Simulation summary

When Sc5Mg24 (I-43m) is calculated with r2SCAN meta-GGA, the E_hull is 11 meV per atom, the atomisation energy per atom is 2.12 eV atom⁻¹, the N(E_F) is 0.60 per eV per atom, the unenhanced Sommerfeld coefficient γ is 41.2 mJ/(mol K²) and the volumetric mass density is 2.02 g/cm³.